With DFT-PBEsol, we obtain for NiPtFe2 (space group Pmmm) a magnetic moment of 6.41 μB per formula unit.